DFT results

According to r2SCAN meta-GGA, Y4Al4O11 (space group No. 6) has a compression modulus of 189 GPa.

At the r2SCAN meta-GGA level, SrSbF7 (space group No. 2) (T/K = 300) shows a single-grain lattice thermal conductivity κ_l (a axis, 100 nm grain) of 1.1 W/(m·K), a κ_L ∥ b (within one 100 nm grain) of 0.73 W/(m·K) and a single-grain lattice thermal conductivity κ_l (c axis, 100 nm grain) of 0.79 W/(m·K).

At the r2SCAN meta-GGA level, Li2PtCl6 (space group No. 58) shows a Bader partial charge averaged over Li sites of 0.91 e, a Bader partial charge averaged over Pt sites of 1.09 e and a Bader partial charge averaged over Cl sites of -0.49 e.

At the r2SCAN meta-GGA level, ZrTiFe (space group No. 74) shows an imaginary part of the dielectric constant due to interband transitions at 0.5 eV of 63, an imaginary part of the dielectric constant due to interband transitions at 0.75 eV of 60, an imaginary part of the dielectric constant due to interband transitions at 1 eV of 46, an imaginary part of the dielectric constant due to interband transitions at 1.25 eV of 35, an imaginary part of the dielectric constant due to interband transitions at 1.5 eV of 32 and an imaginary part of the dielectric constant due to interband transitions at 2 eV of 27.

At the r2SCAN+U shifted to the HSE06 gap level, AgMn(PO4)2 (space group No. 12) shows a computed E_onset − E_g of 0.37 eV, a direct absorption edge (α = 10 μm⁻¹) of 2.36 eV, an absorption coefficient at 589 nm from direct transitions of 0.81 per μm and a photovoltaic efficiency limit of a 0.5 μm film from direct optical transitions of 18.2 %.

According to r2SCAN with HSE06 band edges, a F-for-O substitution (F(O)) in BaAl2Ge2O8 (space group No. 15) (8f site at (0.05, 0.12, 0.99), most favorable growth conditions for the defect) has a defect formation energy ΔH_D,q (q = +1, E_F = E_V) of -2.12 eV, a defect formation energy ΔH_D,q (q = 0, E_F = E_V) of 2.02 eV and a defect formation energy ΔH_D,q (q = -1, E_F = E_V) of 5.93 eV.

At the r2SCAN meta-GGA level, MnPdPtGa (space group I-4m2) shows a Mn 3d PDOS at E_F (states/eV/Mn atom) of 0.20, a Pd 4d PDOS at E_F (states/eV/Pd atom) of 0.18, a Pt 5d PDOS at E_F (states/eV/Pt atom) of 0.21, a Ga 4s PDOS at E_F (states/eV/Ga atom) of 0.055 and a Ga 4p PDOS at E_F (states/eV/Ga atom) of 0.32.

According to r2SCAN meta-GGA, BaCu2O2 (space group I41/amd) has a density of 5.98 g/cm3, a decomposition energy ΔE_d (compound minus competing phases) of -4 meV/atom and an E_coh of 4.60 eV/atom.